DFT results

crystal; symmetry; case; theory; n(0) (IPA); static birefringence Δn (IPA)
Li₂MgSiTe₄; I4̄, no. 82; gap: HSE06, wavelength: 248, thickness: 500; r2SCAN with independent particles and HSE06's gap, at long wavelengths; 2.37; 0.021